According to r2SCAN, Ag$_{8}$P in I4/mmm has an E above hull of 95 meV atom⁻¹, a cohesive energy E$_{c}$ of 2.84 eV/atom, a DOS at the Fermi level of 0.27 per eV per atom, a bare linear specific-heat coefficient γ$_{b}$ of 5.67 mJ/(mol K²) and a crystal density of 9.64 g/cc.

At the PBEsol+DMFT level, VFeCo$_{4}$S$_{8}$ in R3m shows a Sommerfeld parameter γ of 45.63 mJ/(mol K²).